Calculated properties

crystal	space group	method	remark	result
MgMn2O4	Fddd	MACE-MPA-0 (machine-learned potential)	doubtful	unit-cell volume 649.1 Å³; number of formula units Z 8
As1 Rh2 Si1 Sr1	#107	r2SCAN+D3(BJ)	-	unit-cell volume 179.9 Å³; number of formula units Z 2; volume per atom 17.99 Å³
cobalt diphosphide (CoP2)	#14	BEEF-vdW	-	unit-cell volume (Z = 4) 158.4 Å³
As1 B3 In1 P1 Sb2	#1	DFT (r2SCAN)	-	unit-cell volume (8 atoms) 147.5 Å³
FrGaO2	I-42d	DFT (PBEsol)	-	unit-cell volume 289.9 Å³; number of formula units Z 4
Co6 Ga6 Zr1	#71	DFT (r2SCAN)	-	unit-cell volume 347.1 Å³; number of formula units Z 2
sphalerite (zinc sulfide)	-	PBEsol+D3(BJ)	-	unit-cell volume (Z = 4) 152.5 Å³
LaCu7O12	Im-3	hybrid DFT (HSE06)	-	unit-cell volume (Z = 2) 385.2 Å³
O5 Sc2 Se2 Ti2	#139	DFT (r2SCAN)	-	unit-cell volume 340.3 Å³; number of atoms in the cell 22
BiVO2(SeO3)2	P21/c	DFT (LDA)	-	unit-cell volume (96 atoms) 1246 Å³
Al1 Cu1 Ti2	#99	DFT (PBEsol)	-	unit-cell volume 59.40 Å³; number of atoms in the cell 4
Pt2 Ru1	#194	DFT (r2SCAN)	-	unit-cell volume 88.32 Å³; number of atoms in the cell 6; volume per atom 14.72 Å³
Al8 Cu3 Ru1	#5	DFT (PBE)	-	unit-cell volume (24 atoms) 365.2 Å³
double perovskite barium manganese tungstate	-	DFT (PBEsol)	not the ground state	unit-cell volume 539.9 Å³; number of formula units Z 4; volume per atom 13.50 Å³
beta-molybdenum digermanide	-	rev-vdW-DF2	-	unit-cell volume 91.19 Å³; number of atoms in the cell 6; volume per atom 15.20 Å³
Ag1 Cu1 S1 Si1 Te3 Zn1	#1	rMS-RPBEl	-	unit-cell volume 207.9 Å³; number of atoms in the cell 8; volume per atom 25.99 Å³
Dy1 Mn1 Si1	#62	DFT (r2SCAN)	-	unit-cell volume 227.6 Å³; number of formula units Z 4; volume per atom 18.97 Å³
Mg3 P2 Se2 Sn1	#26	DFT (r2SCAN)	-	unit-cell volume (Z = 2) 409.8 Å³
Ba2 La2 O5	#123	DFT (r2SCAN)	-	unit-cell volume (9 atoms) 184.0 Å³; volume per atom 20.45 Å³
Mg3GaAlO6	R3m	DFT (PBE)	-	unit-cell volume (hexagonal axes) 368.6 Å³; number of atoms in the cell 33
Rb2Pb3Te5	C2/m	DFT (r2SCAN)	-	unit-cell volume (Z = 2) 825.5 Å³
Cs2 Ni1 O12 U3	#166	r2SCAN+U	-	unit-cell volume (hexagonal axes, 54 atoms) 921.2 Å³
spinel zinc manganite	-	hybrid DFT (HSE06)	-	unit-cell volume (Z = 4) 302.7 Å³; volume per atom 10.81 Å³
Na5LiCl4Br2	C2	PET-MAD-S 1.6 (machine-learned potential)	-	unit-cell volume (Z = 2) 542.4 Å³
HfCl2	Fm-3m	DFT (PBEsol)	-	unit-cell volume 231.1 Å³; number of atoms in the cell 12
mercury telluride (HgTe)	#216	BLYP	-	unit-cell volume (8 atoms) 312.8 Å³
CdIn2GeN4	I-42m	HSEsol	-	unit-cell volume 222.9 Å³; number of atoms in the cell 16
AuAg3	Pmmn	DFT (PBEsol)	-	unit-cell volume 133.7 Å³; number of formula units Z 2
Na1 Se3	#44	SevenNet-0 (machine-learned potential)	-	unit-cell volume (8 atoms) 215.7 Å³
C1 N3 Nb4	#164	DFT (LDA)	-	unit-cell volume 85.11 Å³; number of atoms in the cell 8
Br3 Fe2 I1	#1	PBE+U	-	unit-cell volume (6 atoms) 197.3 Å³
Sr2BeO3	Cmce	DFT (r2SCAN)	-	unit-cell volume (Z = 8) 635.5 Å³